| Crystal | Symmetry | System | Theory | Remark | Result | experimental value |
|---|---|---|---|---|---|---|
| Ba2Pd2Ag | Immm | - | r2SCAN | - | E_form -0.50 eV atom⁻¹ | - |
| film of I4/mcm Cr5B3(001) on Fm-3m Au(100), fit 4 | - | - | r²SCAN+rVV10 | - | interfacial work of separation 3.78 J m⁻²; shortest nearest-neighbor distance across the interface 2.52 Å; work function difference (Cr5B3 minus Au) -0.574 eV | - |
| Sc5NiPt4 | P4/mmm | - | r2SCAN | - | occupation n_3d per Sc atom 1.8; mean energy of the filled scandium 3d states measured from the Fermi level -2.90 eV; occupation n_3d per Ni atom 8.9; mean energy of the filled nickel 3d states measured from the Fermi level -2.01 eV; occupation n_5d per Pt atom 9.0; mean energy of the filled platinum 5d states measured from the Fermi level -3.87 eV | - |
| Pt5Cu2Al | Pbam | - | r2SCAN | - | mean Bader effective charge QB of Pt -0.61 e; mean Bader effective charge QB of Cu 0.43 e; mean Bader effective charge QB of Al 2.21 e | - |
| BaGa3Al | I4mm | - | PET-OMAD-S (machine-learned potential) | - | lowest optical phonon frequency at Γ (imaginary shown as negative) 50.24 cm⁻¹ | - |
| single-layer WSe2/W(110) | - | - | r²SCAN+rVV10 with HSE06 band edges | this method failed a lab check: a barrier's change between two contacts, against spectra | Schottky barrier to the conduction band 0.742 eV; Schottky barrier to the valence band 1.008 eV | - |
| La3Au3Bi4 | I-43d | - | r²SCAN+rVV10 | - | slope of Eg versus pressure 21.8 meV/GPa; calculated bandgap volume deformation potential αV -1.62 eV; calculated V(∂Eg^dir/∂V) -1.19 eV; bulk modulus B 74.5 GPa | - |
| Mg2AgInTe4 | I-42m | Sc substituting for In, 1 in 5 | DD-PBE0 | - | calculated widest gap in the density of states around EF 2.249 eV; calculated ε(lowest unoccupied) − ε(highest occupied) 2.249 eV | - |
| In3AlO6 | R-3 | interstitial O, in the growth that favours it most | r²SCAN with HSE06 band edges | further charges may be stable | formation energy (EF = Eg/2) 2.92 eV | - |
| Cr2CdC | Cm | parallel spin configuration | r2SCAN | doubtful | average volume per atom 12.9 Å³/atom | - |
| SrB2TeO6 | R-3 | - | r2SCAN | - | elastic stiffness constant C15 -12.4 GPa | - |
| Fe14CoNi | I4/mmm | - | SevenNet-0 (machine-learned potential) | - | incompressibility 140 GPa | - |
| MnNi3 | Cmmm | - | r2SCAN | - | plasma frequency ωp 6.25 eV; vF,rms 4.98 ×10⁵ m/s; λ × ρ0 7.21 ×10⁻¹⁶ Ω m²; lowest plasma frequency ωp 5.99 eV; maximum plasma energy ħω_p 6.66 eV; electrical resistivity times electron mean free path (ρ·λ) for transport along the best axis 5.91 ×10⁻¹⁶ Ω m² | - |
| Yb | Fm-3m | - | r2SCAN | - | ε2 at 0.5 eV excluding the intraband (Drude) term 67; ε2 at 0.75 eV excluding the intraband (Drude) term 42; ε2 at 1 eV excluding the intraband (Drude) term 26; ε2 at 1.25 eV excluding the intraband (Drude) term 22; ε2 at 1.5 eV excluding the intraband (Drude) term 20; ε2 at 2 eV excluding the intraband (Drude) term 17 | - |
| Ba2Sn | Pnma | holes | r²SCAN + spin-orbit coupling | The undoped crystal's own electrons and holes change the coefficient by 10 μV/K or more up to 10¹⁹ per cm³ at 600 K and up to 10²⁰ at 900 K, and the second set's often at heavier doping and lower temperature too. Those values, of which some even have their sign reversed, hang on the gap, and on giving electrons and holes the same relaxation time. r2SCAN usually makes a gap too narrow. HSE06 gives these bands a gap of 0.38 eV | Seebeck coefficient (1e+18 cm⁻³ doping, 300 K) 400 μV/K; Seebeck coefficient (1e+19 cm⁻³ doping, 300 K) 214 μV/K; Seebeck coefficient (1e+20 cm⁻³ doping, 300 K) 69 μV/K; Seebeck coefficient (1e+21 cm⁻³ doping, 300 K) 48 μV/K | - |
| Dy-211 (BaDy2CuO5) | - | - | revPBE+D3 | - | εs 20.6 | static permittivity = 14.9 (ceramic, microwave frequency) |
| BaSi2O2N2 | Pbcn | V_O center, at the defect's most favorable μ limit | r²SCAN with HSE06 band edges | further charges may be stable | defect formation energy ΔHD,q (q = +2, EF = EV) -3.60 eV; defect formation energy ΔHD,q (q = +1, EF = EV) -1.54 eV; defect formation energy ΔHD,q (q = 0, EF = EV) 0.91 eV | - |
| YBiO4 | P21/c | at 300 K | r2SCAN | - | lattice thermal conductivity κL of an individual 100 nm crystallite along the a axis 1.6 W/(m K); lattice thermal conductivity κL of an individual 100 nm crystallite along the b axis 2.2 W/(m K); single-grain lattice thermal conductivity κl (c axis, 100 nm grain) 2.4 W/(m K) | - |
| Ba2Pt4CuIn3 | P-4m2 | - | r2SCAN | - | closest Pt–Cu contact distance 2.69 Å; closest Pt–In contact distance 2.69 Å; closest Ba–Cu contact distance 3.55 Å | - |
| LiCd2InS4 | Cm | - | r2SCAN | - | energy above hull (E_hull) 21 meV atom⁻¹; energy of cohesion 3.19 eV atom⁻¹; D_calc 4.07 g/cm³ | - |
| SrMg3Cu | P21/m | - | r2SCAN | - | resistivity–mean free path product along the worst axis 20.7 ×10⁻¹⁶ Ω m² | - |
| Sr2Pd6Ge3 | P-62m | - | r2SCAN | - | ε2 at 3 eV excluding the intraband (Drude) term 12; ε2 at 5 eV excluding the intraband (Drude) term 4.7 | - |
| Cu3Au2Zn6 | Imm2 | - | r2SCAN | - | occupation n_3d per Cu atom 9.8; mean energy of the filled copper 3d states measured from the Fermi level -3.12 eV; occupation n_5d per Au atom 9.8; mean energy of the filled gold 5d states measured from the Fermi level -5.12 eV; occupation n_3d per Zn atom 10; mean energy of the filled zinc 3d states measured from the Fermi level -7.80 eV | - |
| Nb2V4Ga3C3 | C2/c | - | r2SCAN | - | occupation n_4p per Ga atom 2.3; mean energy of the filled gallium 4p states measured from the Fermi level -3.52 eV; occupation n_2p per C atom 3.2; mean energy of the filled carbon 2p states measured from the Fermi level -4.70 eV | - |